r2SCAN gives Sn₂GeAsP₂ (No. 42) an energy above the convex hull of 87 meV atom⁻¹, a cohesive energy of 3.31 eV/atom, a total density of states (TDOS) at EF of 0.25 per eV per atom, a bare electronic specific heat coefficient γ of 3.48 mJ/(mol K²), a mass density of 5.68 g/cm³ and a formation energy with SOC of 0.034 eV/atom.
r2SCAN gives Y3ZnC (Pnma) an energy above the convex hull of 13 meV atom⁻¹, a cohesive energy of 4.68 eV/atom, a total density of states (TDOS) at EF of 0.75 per eV per atom, a bare electronic specific heat coefficient γ of 8.85 mJ/(mol K²) and a mass density of 5.03 g/cm³.